{"compound": "Ni13In9 co-doped with Ag (5 of 13 Ni sites) and Sb (3 of 9 In sites)", "method": "r²SCAN", "remark": "it fails the test of stability", "ΔV/V on formation from the elements [%]": -13.0, "enthalpy of formation [eV/atom]": -0.0536, "reaction energy for formation from competing phases [eV/atom]": 0.12}
{"compound": "AgIn2 with 2 of 8 Ag atoms replaced by Cu", "method": "r²SCAN", "ΔV/V on formation from the elements [%]": -4.89, "enthalpy of formation [eV/atom]": -0.0360, "reaction energy for formation from competing phases [eV/atom]": 0.0013}
{"compound": "NiGa with 1 of 10 Ga atoms replaced by Sn", "method": "r²SCAN", "ΔV/V on formation from the elements [%]": -19.6, "enthalpy of formation [eV/atom]": -0.312, "reaction energy for formation from competing phases [eV/atom]": 0.076}
{"compound": "PtPb2", "method": "r²SCAN", "ΔV/V on formation from the elements [%]": -7.93, "enthalpy of formation [kJ/mol]": -49.56, "reaction energy for formation from competing phases [kJ/mol]": 16.56, "Young's modulus of elasticity [GPa]": 45.900, "K [GPa]": 83.0, "rigidity modulus [GPa]": 16.3}
{"compound": "CoSn2 crystal", "method": "r²SCAN", "ΔV/V on formation from the elements [%]": -17.8, "enthalpy of formation [kJ/mol]": 7.44, "reaction energy for formation from competing phases [kJ/mol]": 9.9}
{"compound": "Au3In2 with Sn on 4 of 8 In sites", "method": "r²SCAN", "ΔV/V on formation from the elements [%]": 2.43, "enthalpy of formation [eV/atom]": -0.157, "reaction energy for formation from competing phases [eV/atom]": 0.032}
{"compound": "Cu5Sn4 co-doped with Pt (3 of 15 Cu sites) and Pb (2 of 12 Sn sites)", "method": "r²SCAN", "ΔV/V on formation from the elements [%]": -6.29, "enthalpy of formation [eV/atom]": -0.148, "reaction energy for formation from competing phases [eV/atom]": 0.040}
{"compound": "AuIn2 with 3 of 7 Au atoms replaced by Ni", "method": "r²SCAN", "ΔV/V on formation from the elements [%]": -2.64, "enthalpy of formation [eV/atom]": -0.2650, "reaction energy for formation from competing phases [eV/atom]": -0.0027}
{"compound": "Cu3Al with 2 of 18 Cu atoms replaced by Co", "method": "r²SCAN", "ΔV/V on formation from the elements [%]": -4.06, "enthalpy of formation [eV/atom]": -0.180, "reaction energy for formation from competing phases [eV/atom]": 0.045}
{"compound": "Au2Ga with Fe on 5 of 16 Au sites", "method": "r²SCAN", "remark": "it fails the test of stability", "ΔV/V on formation from the elements [%]": -4.77, "enthalpy of formation [eV/atom]": -0.0388, "reaction energy for formation from competing phases [eV/atom]": 0.11}
{"compound": "Pd3In with 1 of 6 In atoms replaced by Zn", "method": "r²SCAN", "ΔV/V on formation from the elements [%]": -8.86, "enthalpy of formation [eV/atom]": -0.4812, "reaction energy for formation from competing phases [eV/atom]": 0.0067}
{"compound": "AuSn4", "method": "r²SCAN", "ΔV/V on formation from the elements [%]": -0.192, "enthalpy of formation [kJ/mol]": -34.60, "reaction energy for formation from competing phases [kJ/mol]": 15.0, "Young's modulus of elasticity [GPa]": 40.3, "K [GPa]": 61, "rigidity modulus [GPa]": 14}
{"compound": "CuZn with Bi on 1 of 10 Zn sites", "method": "r²SCAN", "remark": "it fails the test of stability", "ΔV/V on formation from the elements [%]": -5.31, "enthalpy of formation [eV/atom]": -0.01019, "reaction energy for formation from competing phases [eV/atom]": 0.087}
{"compound": "NiSb", "method": "r²SCAN", "ΔV/V on formation from the elements [%]": -18.7, "enthalpy of formation [kJ/mol]": -49.2, "reaction energy for formation from competing phases [kJ/mol]": -17.4}
{"compound": "Cu3Al co-doped with Au (9 of 18 Cu sites) and Zn (3 of 6 Al sites)", "method": "r²SCAN", "ΔV/V on formation from the elements [%]": -2.02, "enthalpy of formation [eV/atom]": -0.192, "reaction energy for formation from competing phases [eV/atom]": -0.0093}
{"compound": "Ni2In3 co-doped with Cu (1 of 8 Ni sites) and Sn (4 of 12 In sites)", "method": "r²SCAN", "ΔV/V on formation from the elements [%]": -11.5, "enthalpy of formation [eV/atom]": -0.164, "reaction energy for formation from competing phases [eV/atom]": 0.041}
{"compound": "Ag3Sn co-doped with Pd (9 of 18 Ag sites) and Bi (1 of 6 Sn sites)", "method": "r²SCAN", "remark": "it fails the test of stability", "ΔV/V on formation from the elements [%]": -9.37, "enthalpy of formation [eV/atom]": -0.283, "reaction energy for formation from competing phases [eV/atom]": 0.055}
{"compound": "PdSb crystal", "method": "r²SCAN", "ΔV/V on formation from the elements [%]": -11.3, "enthalpy of formation [kJ/mol]": -84.2, "reaction energy for formation from competing phases [kJ/mol]": -6.6}
{"compound": "Ni2Al3 co-doped with Co (3 of 8 Ni sites) and In (1 of 12 Al sites)", "method": "r²SCAN", "remark": "it fails the test of stability", "ΔV/V on formation from the elements [%]": -3.57, "enthalpy of formation [eV/atom]": -0.495, "reaction energy for formation from competing phases [eV/atom]": 0.075}
{"compound": "CoSn2 with 4 of 8 Co atoms replaced by Cu", "method": "r²SCAN", "ΔV/V on formation from the elements [%]": -11.5, "enthalpy of formation [eV/atom]": 0.0476, "reaction energy for formation from competing phases [eV/atom]": 0.068}
{"compound": "AgIn co-doped with Pt (4 of 10 Ag sites) and Ga (4 of 10 In sites)", "method": "r²SCAN", "remark": "it fails the test of stability", "ΔV/V on formation from the elements [%]": -4.32, "enthalpy of formation [eV/atom]": -0.256, "reaction energy for formation from competing phases [eV/atom]": 0.13}
{"compound": "Ag3Sn co-doped with Pt (2 of 18 Ag sites) and Ga (1 of 6 Sn sites)", "method": "r²SCAN", "remark": "it fails the test of stability", "ΔV/V on formation from the elements [%]": -5.30, "enthalpy of formation [eV/atom]": -0.0639, "reaction energy for formation from competing phases [eV/atom]": 0.078}
{"compound": "Ni3In with 2 of 6 In atoms replaced by Al", "method": "r²SCAN", "ΔV/V on formation from the elements [%]": -10.9, "enthalpy of formation [eV/atom]": -0.159, "reaction energy for formation from competing phases [eV/atom]": 0.057}
{"compound": "Ni3Ga4 with 5 of 24 Ni atoms replaced by Cu", "method": "r²SCAN", "ΔV/V on formation from the elements [%]": -14.9, "enthalpy of formation [eV/atom]": -0.333, "reaction energy for formation from competing phases [eV/atom]": 0.046}
{"compound": "CuGa2 co-doped with Pd (1 of 7 Cu sites) and Pb (3 of 14 Ga sites)", "method": "r²SCAN", "remark": "it fails the test of stability", "ΔV/V on formation from the elements [%]": -3.48, "enthalpy of formation [eV/atom]": -0.0255, "reaction energy for formation from competing phases [eV/atom]": 0.102}
{"compound": "Ag3In crystal", "method": "r²SCAN", "ΔV/V on formation from the elements [%]": -6.12, "enthalpy of formation [kJ/mol]": -15.88, "reaction energy for formation from competing phases [kJ/mol]": 1.72, "Young's modulus of elasticity [GPa]": 61.1, "K [GPa]": 91, "rigidity modulus [GPa]": 22}
{"compound": "Cu10Sn3 co-doped with Ni (2 of 20 Cu sites) and Pb (2 of 6 Sn sites)", "method": "r²SCAN", "remark": "it fails the test of stability", "ΔV/V on formation from the elements [%]": -8.88, "enthalpy of formation [eV/atom]": 0.0456, "reaction energy for formation from competing phases [eV/atom]": 0.0956}
{"compound": "Cu6Sn5 with Pd on 1 of 12 Cu sites and Zn on 1 of 10 Sn sites", "method": "r²SCAN", "ΔV/V on formation from the elements [%]": -5.10, "enthalpy of formation [eV/atom]": -0.0862, "reaction energy for formation from competing phases [eV/atom]": 0.013}
{"compound": "PdBi crystal", "method": "r²SCAN", "ΔV/V on formation from the elements [%]": -12.57, "enthalpy of formation [kJ/mol]": -58.98, "reaction energy for formation from competing phases [kJ/mol]": -14.74}
{"compound": "Ni2Al3 co-doped with Ag (1 of 8 Ni sites) and Sb (6 of 12 Al sites)", "method": "r²SCAN", "remark": "it fails the test of stability", "ΔV/V on formation from the elements [%]": -8.40, "enthalpy of formation [eV/atom]": -0.248, "reaction energy for formation from competing phases [eV/atom]": 0.19}
{"compound": "NiIn with Zn on 2 of 12 Ni sites and Al on 2 of 12 In sites", "method": "r²SCAN", "remark": "it fails the test of stability", "ΔV/V on formation from the elements [%]": -5.15, "enthalpy of formation [eV/atom]": -0.238, "reaction energy for formation from competing phases [eV/atom]": 0.061}
{"compound": "Cu2Al3 crystal", "method": "r²SCAN", "ΔV/V on formation from the elements [%]": 2.93, "enthalpy of formation [kJ/mol]": -93.0, "reaction energy for formation from competing phases [kJ/mol]": -0.90, "Young's modulus of elasticity [GPa]": 168, "K [GPa]": 118, "rigidity modulus [GPa]": 67}